Simulation summary

At the r2SCAN + SOC level, holes in HgGa4Sb4Te (space group R3m) (remark: The undoped crystal's own electrons and holes change the coefficient by 10 μV/K or more up to 10¹⁸ per cm³ at 300 K, up to 10¹⁹ at 600 K and up to 10¹⁹ at 900 K, and the second set's often at heavier doping and lower temperature too. Those values, of which some even have their sign reversed, hang on the gap, and on giving electrons and holes the same relaxation time. r2SCAN can close a real gap. HSE06 gives these bands a gap of 0.34 eV) shows a Seebeck coefficient at 600 K and a carrier concentration of 1e+18 cm⁻³ of -62 μV/K, a Seebeck coefficient at 600 K and a carrier concentration of 1e+19 cm⁻³ of 168 μV/K and a Seebeck coefficient at 600 K and a carrier concentration of 1e+20 cm⁻³ of 113 μV/K.
According to r2SCAN, AlRuFeSi (space group F$\bar{4}$3m) has a θ$_{CW}$ of 80 K.